DFT results

With HSE06 + spin-orbit coupling, we obtain for positive charge carriers (holes) in β-GaS (No. 194) a thermopower at 900 K for a doping level of 1e+18 cm⁻³ of 622 μV/K, a thermopower at 900 K for a doping level of 1e+19 cm⁻³ of 424 μV/K and a thermopower at 900 K for a doping level of 1e+20 cm⁻³ of 228 μV/K. Calculations on Ni7Pt4Ge (Cm) with r2SCAN meta-GGA yield a germanium 4p occupation number per atom of 3.0 and a germanium 4p band centre (filled states only, Fermi level at zero) of -5.24 eV. Calculations on rhombohedral AlInN$_{5}$Sc$_{3}$ (No. 160) (at 4 GPa) with GGA-PBEsol yield a m$_{e}$* of 0.45 m_0. Calculations on C₁₂H₈AgN₅O₃ (No. 5) (at 4.5 GPa) with r2SCAN+D3(BJ) yield a m$_{e}$* of 1.76 m_0. Calculations on tetragonal CoMnScSi$_{2}$ (No. 119) with r2SCAN meta-GGA yield an elastic stiffness constant C$_{11}$ of 220 GPa, an elastic stiffness constant C$_{12}$ of 98.2 GPa, an elastic stiffness constant C$_{13}$ of 93.8 GPa, an elastic stiffness constant C$_{33}$ of 264 GPa, an elastic stiffness constant C$_{44}$ of 84.2 GPa and an elastic stiffness constant C$_{66}$ of 85.0 GPa. With r2SCAN+rVV10 shifted to the HSE06 gap, we obtain for monoclinic CsCu$_{2}$K$_{3}$P$_{2}$ (No. 6) a calculated blueshift of the absorption onset from the bandgap of 0.32 eV, an E$_{onset}$ (direct absorption, α = 10/μm) of 2.35 eV, a coefficient of direct absorption for 589 nm light of 3.1 per μm and a limiting efficiency of a 0.5-micrometre-thick solar cell based on the direct absorption spectrum of 21.6 %. Calculations on rhombohedral CaNi$_{4}$O$_{8}$ (No. 166) with r2SCAN+U yield a bulk modulus of 107 GPa. Calculations on Y2Ga2GeSi (Amm2) with r2SCAN meta-GGA yield an unscreened plasma energy of the conduction electrons of 4.37 eV, a minimum Drude plasma frequency over polarization directions of 3.37 eV, a ħω of the lowest plasmon of 14.83 eV, a fraction of incident sunlight absorbed by an opaque specimen of 41 %, a daylight transmission at 10 nm thickness of 17 % and a width of the hyperbolic region of 0.00 eV. Calculations on HfZrTi2S4Se4 (C2/m) (at 4 GPa) with PET-MAD-S 1.6+D3(BJ) (machine-learned potential) yield a volume per atom of 20.2 A^3/atom. With GGA-PBEsol, we obtain for rhombohedral As$_{3}$Ga$_{7}$P$_{2}$Sb$_{2}$ (No. 160) a lowest zone-center optical phonon frequency (negative if imaginary) of 30.83 cm^-1. With HSE06 hybrid DFT, we obtain for V$_\text{Er}$ in monoclinic ErNaO$_{2}$ (No. 15) (site 4e at 0 0.31 0.25) (remark: further charges may be stable; 4f levels left out) a trap level E$_{t}$ − E$_{v}$ (+1/+2) of 0.22 eV, a trap depth E$_{c}$ − E$_{t}$ (+1/+2) of 5.65 eV, a trap level E$_{t}$ − E$_{v}$ (−2/+1) of 1.29 eV, a trap depth E$_{c}$ − E$_{t}$ (−2/+1) of 4.58 eV, a trap level E$_{t}$ − E$_{v}$ (−3/−2) of 1.60 eV and a trap depth E$_{c}$ − E$_{t}$ (−3/−2) of 4.27 eV. Calculations on tetragonal BaCoGe (No. 129) with r2SCAN+rVV10 yield a layer thickness z$_{max}$ − z$_{min}$ from atomic coordinates of 5.43 Å, a bulk interlayer spacing of 9.85 Å and a minimum interlayer atom–atom distance of 5.10 Å.